Simulation summary

compound & symmetry & method & result \\
\hline
HfCoSi & F-43m & WC & volume of the conventional unit cell 189.2 Å³; number of atoms in the cell 12 \\
NbWSe4 & P-6m2 & rev-vdW-DF2 & unit cell volume (6 atoms) 128.2 Å³; volume per atom 21.36 Å³ \\
MgCd4S2Te3 & R3m & MACE-MPA-0 (machine-learned potential) & unit cell volume (hexagonal axes) 959.9 Å³; number of atoms in the cell 30 \\
cubic Laves phase ZrZn2 & - & vdW-DF2 & volume of the conventional unit cell (24 atoms) 435.6 Å³ \\
Ca2SiB2O7 & P-421m & r²SCAN+rVV10 & unit cell volume (24 atoms) 240.5 Å³ \\
AgIrO3 & F-43m & r²SCAN & volume of the unit cell (Z = 16) 1021 Å³; volume per atom 12.76 Å³ \\
Li8Ta7MoO24 & Cm & r²SCAN & unit cell volume 818.4 Å³; number of formula units Z 2; volume per atom 10.23 Å³ \\
TiS3 & P21/m & LDA & cell volume V (Z = 2) 138.1 Å³; volume per atom 17.27 Å³ \\